Simulation summary

compound  space group  theory  result  experiment
SiTe  Cm  r2SCAN+rVV10 shifted to the HSE06 gap  RI (long-wavelength limit) 3.22; high-frequency dielectric constant ε<sub>∞</sub> 10.4; refractive index at a wavelength of 589 nm 2.89; long-wavelength birefringence 0.280; birefringence Δn at 589 nm 1.831; optical absorption edge at 1 μm⁻¹ (direct transitions only) 1.28 eV  -
rhombohedral Na<sub>4</sub>CaU<sub>3</sub>N<sub>8</sub>  R-3m  r2SCAN shifted to the HSE06 gap  RI (long-wavelength limit) 2.53; high-frequency dielectric constant ε<sub>∞</sub> 6.40; refractive index at a wavelength of 589 nm 2.74; long-wavelength birefringence 0.498; birefringence Δn at 589 nm 0.628; optical absorption edge at 1 μm⁻¹ (direct transitions only) 2.86 eV  -
triclinic C<sub>12</sub>H<sub>22</sub>Cl<sub>2</sub>CoN<sub>2</sub>O<sub>12</sub>  P-1  r2SCAN+U+rVV10 shifted to the HSE06 gap  RI (long-wavelength limit) 1.67; high-frequency dielectric constant ε<sub>∞</sub> 2.80; refractive index at a wavelength of 589 nm 1.71; long-wavelength birefringence 0.334; birefringence Δn at 589 nm 0.381; Abbe coefficient 25  -
trigonal BaAgScF<sub>6</sub>  P-31c  r2SCAN shifted to the HSE06 gap  RI (long-wavelength limit) 1.49; high-frequency dielectric constant ε<sub>∞</sub> 2.22; refractive index at a wavelength of 589 nm 1.50; long-wavelength birefringence 0.010; birefringence Δn at 589 nm 0.011; Abbe coefficient 73  -
monoclinic VCl<sub>2</sub>F<sub>2</sub>  P2/c  r2SCAN+U+rVV10 shifted to the HSE06 gap  RI (long-wavelength limit) 1.97; high-frequency dielectric constant ε<sub>∞</sub> 3.90; refractive index at a wavelength of 589 nm 2.28; long-wavelength birefringence 0.450; birefringence Δn at 589 nm 0.767; optical absorption edge at 1 μm⁻¹ (direct transitions only) 2.10 eV  -
Ba2CrF6  P21/c  r2SCAN+U shifted to the HSE06 gap  RI (long-wavelength limit) 1.51; high-frequency dielectric constant ε<sub>∞</sub> 2.29; refractive index at a wavelength of 589 nm 1.52; long-wavelength birefringence 0.028; birefringence Δn at 589 nm 0.030; Abbe coefficient 79  -
rhombohedral Na<sub>3</sub>YbCl<sub>6</sub>  R3  r2SCAN+rVV10 shifted to the HSE06 gap  RI (long-wavelength limit) 1.60; high-frequency dielectric constant ε<sub>∞</sub> 2.55; refractive index at a wavelength of 589 nm 1.62; long-wavelength birefringence 0.007; birefringence Δn at 589 nm 0.010; Abbe coefficient 34  -
orthorhombic Ca<sub>3</sub>Ti<sub>2</sub>O<sub>7</sub>  Imm2  r2SCAN shifted to the HSE06 gap  RI (long-wavelength limit) 2.10; high-frequency dielectric constant ε<sub>∞</sub> 4.40; refractive index at a wavelength of 589 nm 2.16; long-wavelength birefringence 0.044; birefringence Δn at 589 nm 0.051; Abbe coefficient 24  Ca3Ti2O7 (Cmc21): refractive index 2.22 (at 589 nm, greatest principal value)
C10H8Cl2Cu2N2  P21/c  r2SCAN+rVV10 shifted to the HSE06 gap  RI (long-wavelength limit) 2.05; high-frequency dielectric constant ε<sub>∞</sub> 4.20; refractive index at a wavelength of 589 nm 2.41; long-wavelength birefringence 0.705; birefringence Δn at 589 nm 1.311; optical absorption edge at 1 μm⁻¹ (direct transitions only) 2.23 eV  -
monoclinic LuTiO<sub>3</sub>  Cc  r2SCAN+U shifted to the HSE06 gap  RI (long-wavelength limit) 2.40; high-frequency dielectric constant ε<sub>∞</sub> 5.76; refractive index at a wavelength of 589 nm 2.65; long-wavelength birefringence 0.354; birefringence Δn at 589 nm 0.632; optical absorption edge at 1 μm⁻¹ (direct transitions only) 1.75 eV  -
orthorhombic LaTiO<sub>2</sub>N  I2<sub>1</sub>2<sub>1</sub>2<sub>1</sub>  r2SCAN shifted to the HSE06 gap  RI (long-wavelength limit) 2.66; high-frequency dielectric constant ε<sub>∞</sub> 7.06; refractive index at a wavelength of 589 nm 2.94; long-wavelength birefringence 0.374; birefringence Δn at 589 nm 0.722; optical absorption edge at 1 μm⁻¹ (direct transitions only) 2.32 eV  -
rhombohedral Na<sub>3</sub>Cr<sub>3</sub>SnS<sub>8</sub>  R-3m  r2SCAN shifted to the HSE06 gap  RI (long-wavelength limit) 2.59; high-frequency dielectric constant ε<sub>∞</sub> 6.71; refractive index at a wavelength of 589 nm 2.93; long-wavelength birefringence 0.315; birefringence Δn at 589 nm 0.552; optical absorption edge at 1 μm⁻¹ (direct transitions only) 2.16 eV  -
orthorhombic RbBa<sub>2</sub>RuO<sub>5</sub>  Immm  r2SCAN shifted to the HSE06 gap  RI (long-wavelength limit) 2.21; high-frequency dielectric constant ε<sub>∞</sub> 4.89; refractive index at a wavelength of 589 nm 2.38; long-wavelength birefringence 0.174; birefringence Δn at 589 nm 0.329; optical absorption edge at 1 μm⁻¹ (direct transitions only) 2.74 eV  -
Cs2SrCaF6  P4/mmm  r2SCAN shifted to the HSE06 gap  RI (long-wavelength limit) 1.49; high-frequency dielectric constant ε<sub>∞</sub> 2.21; refractive index at a wavelength of 589 nm 1.49; long-wavelength birefringence 0.001; birefringence Δn at 589 nm 0.001; Abbe coefficient 88  -
1T-Gd2CCl2  P-3m1  r2SCAN+rVV10 shifted to the HSE06 gap  RI (long-wavelength limit) 2.63; high-frequency dielectric constant ε<sub>∞</sub> 6.91; refractive index at a wavelength of 589 nm 2.42; long-wavelength birefringence 0.366; birefringence Δn at 589 nm 0.249; optical absorption edge at 1 μm⁻¹ (direct transitions only) 1.47 eV  -
TlAg2MoCl6  R-3  r2SCAN+U+rVV10 shifted to the HSE06 gap  RI (long-wavelength limit) 1.97; high-frequency dielectric constant ε<sub>∞</sub> 3.88; refractive index at a wavelength of 589 nm 2.03; long-wavelength birefringence 0.012; birefringence Δn at 589 nm 0.015; Abbe coefficient 21  -
triclinic Ca<sub>4</sub>P<sub>6</sub>O<sub>19</sub>  P-1  r2SCAN shifted to the HSE06 gap  RI (long-wavelength limit) 1.60; high-frequency dielectric constant ε<sub>∞</sub> 2.57; refractive index at a wavelength of 589 nm 1.61; long-wavelength birefringence 0.018; birefringence Δn at 589 nm 0.018; Abbe coefficient 80  -
monoclinic C<sub>15</sub>H<sub>8</sub>F<sub>3</sub>NO<sub>2</sub>  Cc  r2SCAN+rVV10 shifted to the HSE06 gap  RI (long-wavelength limit) 1.78; high-frequency dielectric constant ε<sub>∞</sub> 3.16; refractive index at a wavelength of 589 nm 1.83; long-wavelength birefringence 0.323; birefringence Δn at 589 nm 0.369; Abbe coefficient 20  -
Li2TaNbO6  R3  r2SCAN shifted to the HSE06 gap  RI (long-wavelength limit) 2.13; high-frequency dielectric constant ε<sub>∞</sub> 4.53; refractive index at a wavelength of 589 nm 2.19; long-wavelength birefringence 0.055; birefringence Δn at 589 nm 0.060; Abbe coefficient 28  -
monoclinic La(OH)S  P2<sub>1</sub>/m  r2SCAN shifted to the HSE06 gap  RI (long-wavelength limit) 2.11; high-frequency dielectric constant ε<sub>∞</sub> 4.44; refractive index at a wavelength of 589 nm 2.19; long-wavelength birefringence 0.182; birefringence Δn at 589 nm 0.220; Abbe coefficient 18  -
monoclinic KGaI<sub>4</sub>  P2<sub>1</sub>/c  r2SCAN+rVV10 shifted to the HSE06 gap  RI (long-wavelength limit) 1.96; high-frequency dielectric constant ε<sub>∞</sub> 3.82; refractive index at a wavelength of 589 nm 2.03; long-wavelength birefringence 0.021; birefringence Δn at 589 nm 0.026; Abbe coefficient 18  -
monoclinic Y<sub>2</sub>MoO<sub>6</sub>  C2/c  r2SCAN shifted to the HSE06 gap  RI (long-wavelength limit) 2.12; high-frequency dielectric constant ε<sub>∞</sub> 4.51; refractive index at a wavelength of 589 nm 2.18; long-wavelength birefringence 0.097; birefringence Δn at 589 nm 0.111; Abbe coefficient 25  -
C7H14N4O3  P-1  r2SCAN+rVV10 shifted to the HSE06 gap  RI (long-wavelength limit) 1.68; high-frequency dielectric constant ε<sub>∞</sub> 2.84; refractive index at a wavelength of 589 nm 1.71; long-wavelength birefringence 0.300; birefringence Δn at 589 nm 0.325; Abbe coefficient 30  -
monoclinic CaP<sub>2</sub>  P2<sub>1</sub>/c  r2SCAN shifted to the HSE06 gap  RI (long-wavelength limit) 2.98; high-frequency dielectric constant ε<sub>∞</sub> 8.85; refractive index at a wavelength of 589 nm 3.63; long-wavelength birefringence 0.351; birefringence Δn at 589 nm 0.633; optical absorption edge at 1 μm⁻¹ (direct transitions only) 2.00 eV  -